Computed values

[PBEsol+DMFT] ScNbC2 [R-3m, no. 166]: Sommerfeld coefficient γ = 1.460 mJ/(mol K²)
[PBEsol+DMFT] Fe2PdMn6 [C2/m, no. 12] (remark: not the ground state): Sommerfeld coefficient γ = 87.219 mJ/(mol K²)